DFT results

La4Cu4O4Se3S [P4mm] was studied in r²SCAN, where its largest linear electro-optic coefficient equals 0.61 pm/V, its max. electro-optic FOM (n³r) equals 10.8 pm/V and its highest n³r normalized by the relative permittivity in the field direction equals 0.51 pm/V.

Within r2SCAN+rVV10 with HSE06 band edges, the 2D heterostructure MoTeS/MoxW1−xS2 (x = 0.25) is found to have a conduction-band offset (MoTeS minus Mo0.25W0.75S2) of -0.795 eV.

Within r2SCAN + spin-orbit coupling, TaTc intermetallic [Pm-3m] (remark: The undoped crystal's own electrons and holes change the coefficient by 10 μV/K or more up to 10²¹ per cm³ at 300 K, up to 10²¹ at 600 K and up to 10²¹ at 900 K, and the second set's often at heavier doping and lower temperature too. Those values hang on the overlap, and on giving electrons and holes the same relaxation time. HSE06 gives these bands no gap) is found to have a σ/τ (undoped, 300 K) of 560 ×10¹⁸ per Ω m s, a σ/τ (undoped, 600 K) of 560 ×10¹⁸ per Ω m s and a σ/τ (undoped, 900 K) of 560 ×10¹⁸ per Ω m s.

Within r2SCAN's bands fitted to HSE06's (with spin-orbit coupling), strontium zinc antimonide (SrZn2Sb2) [Pnma] (temperature: 300, bands: hse06, carriers: electrons, doping: 19) is found to have a HSE06+SOC band gap of the bands used of 0.48 eV.